DFT results

orthorhombic vanadium monoxide (VO) (Pmmn, No. 59), gap: own, wavelength: 589, thickness: 500
functional: r²SCAN+U with independent particles and r²SCAN+U's gap
polarization-dependent absorption edge shift: 0.19 eV
absorption coefficient at 589 nm: 0.00 per μm
maximum theoretical power conversion efficiency (PCE) of a solar absorber layer 500 nm thick: 4.6 %
ε_∞ (IPA): 5.81